SnGeS₃Se in Ima2 | GGA-PBE | conventional cell volume: 564.5 Å³ | number of formula units Z: 4
AlTi₄Ge in I422 | HSE | conventional cell volume (12 atoms): 196.3 Å³ | volume per atom: 16.36 Å³
Sc₂O₂Te in P3̄m1 | GGA-PBEsol | conventional cell volume: 77.64 Å³ | number of atoms in the cell: 5 | volume per atom: 15.53 Å³
ScYS₂ in P4/mmm | revTPSS | conventional cell volume (4 atoms): 77.72 Å³